First-principles data

crystal  space group  method  result
Ta$_{3}$Mo  No. 71  r2SCAN  cell volume 138.9 Å³; number of formula units Z 2; volume per atom 17.36 Å³
Sc$_{4}$Zr  No. 87  r2SCAN  cell volume 244.6 Å³; number of formula units Z 2; volume per atom 24.46 Å³
Ra  No. 229  PET-MAD-S 1.6 (machine-learned potential)  cell volume (2 atoms) 151.2 Å³
PbVO$_{3}$Cl  No. 62  r2SCAN+rVV10  cell volume 373.2 Å³; number of formula units Z 4
pyrochlore In$_{2}$Ru$_{2}$O$_{7}$  -  r2SCAN  cell volume (Z = 8) 997.0 Å³
CaHfSb$_{2}$  No. 166  r2SCAN  cell volume (hexagonal axes, Z = 3) 336.1 Å³; volume per atom 28.01 Å³
Ga3P2As  P3m1  GFN1-xTB (tight binding)  cell volume 137.7 Å³; number of formula units Z 1; volume per atom 22.96 Å³
LiSb3O4Cl2  Amm2  SevenNet-0 (machine-learned potential)  cell volume 342.4 Å³; number of formula units Z 2; volume per atom 17.12 Å³
RaAuTeF  No. 129  HSE12s  cell volume (Z = 2) 207.1 Å³; volume per atom 25.89 Å³
ScZrNb  No. 107  PBEsol  cell volume 123.6 Å³; number of atoms in the cell 6; volume per atom 20.60 Å³
ZrTiSi$_{4}$  No. 22  MACE-MPA-0 (machine-learned potential)  cell volume 366.1 Å³; number of formula units Z 4
RhTiRuO6  P-31c  r2SCAN  cell volume 183.8 Å³; number of atoms in the cell 18
Pb$_{3}$MgSe$_{4}$  No. 123  PBEsol  cell volume 214.2 Å³; number of formula units Z 1
InZrCN  No. 123  PET-MAD-S 1.6 (machine-learned potential)  cell volume 51.11 Å³; number of formula units Z 1
Ba$_{3}$GaO  No. 221  r2SCAN+rVV10  cell volume 157.4 Å³; number of formula units Z 1
MoFe  R-3m  r2SCAN  cell volume (hexagonal axes, 78 atoms) 1051 Å³
Sr$_{3}$Ca$_{2}$Bi$_{2}$O$_{2}$  No. 115  PBEsol  cell volume (9 atoms) 236.9 Å³
Ti$_{2}$WGe$_{2}$  No. 127  HSEsol  cell volume 149.8 Å³; number of formula units Z 2; volume per atom 14.98 Å³
LaY$_{2}$Ag$_{3}$F$_{12}$  No. 174  r2SCAN  cell volume 242.1 Å³; number of atoms in the cell 18
Li$_{8}$HfO$_{6}$  No. 148  MACE-MPA-0 (machine-learned potential)  cell volume (hexagonal axes, 45 atoms) 409.6 Å³
Sc$_{6}$Sn$_{2}$O  No. 164  r2SCAN+D3(BJ)-ATM  cell volume (9 atoms) 176.1 Å³
ZrNbP  No. 62  r2SCAN  cell volume 205.1 Å³; number of atoms in the cell 12
Sr$_{3}$Sc$_{2}$HfO$_{9}$  No. 164  PBEsol  cell volume 206.2 Å³; number of atoms in the cell 15
RbAgCdTe$_{2}$  No. 119  WC  cell volume (10 atoms) 312.0 Å³; volume per atom 31.20 Å³